First-principles data

1. Hf₅Ru in P4/mmm, at the lattice parameters of Nb₅Ru: r²SCAN average nearest-neighbor distance 2.782 Å, d_avg (Hf site to first-shell neighbours) 2.926 Å
2. Ca₄LaS₅ in I4/mmm: r²SCAN E_f -2.43 eV atom⁻¹